DFT results

At the r2SCAN+rVV10 level, Ag1 La1 O1 Te1 in P4/nmm, #129 shows a volumetric mass density of 7.38 g cm⁻³, an energy above the convex hull of competing phases of -14 meV/atom and a cohesive energy (E_coh) of 5.32 eV/atom.
According to r²SCAN, half-Heusler LiMgBi in F-43m has a volumetric mass density of 5.16 g cm⁻³, an energy above the convex hull of competing phases of 180 meV/atom and a cohesive energy (E_coh) of 2.22 eV/atom.
According to PBE, Al1 F6 Tl3 in I4/m, #87 has a volumetric mass density of 6.84 g cm⁻³, an energy above the convex hull of competing phases of -8 meV/atom and a cohesive energy (E_coh) of 4.14 eV/atom.
According to r2SCAN+U, Cl3 Cr1 Tl1 in C222₁, #20 has a volumetric mass density of 4.74 g cm⁻³ and an energy above the convex hull of competing phases of -5 meV/atom.